First-principles data

We ran r2SCAN with HSE06 band edges on Na5Pr4Si4O16F (space group I-4) (remark: only lower bounds) and found that its p-type pinning energy E_pin(p) − E_VBM is 1.90 eV and its depth of the n-type pinning level below EC is 1.05 eV. We ran r2SCAN with HSE06 band edges on beta-Ga2Se3 (space group Cc) and found that its p-type pinning energy E_pin(p) − E_VBM is -0.02 eV and its depth of the n-type pinning level below EC is 0.01 eV. We ran r2SCAN with HSE06 band edges on cubic RuSe₂ and found that its p-type pinning energy E_pin(p) − E_VBM is -0.34 eV and its depth of the n-type pinning level below EC is -1.29 eV.